DFT results

r2SCAN, at 300 K with vibrations gives AlSbO4 (space group P21/c) a phonon-corrected volume V at 300 K from the r2SCAN meta-GGA of 10.37 A^3/atom.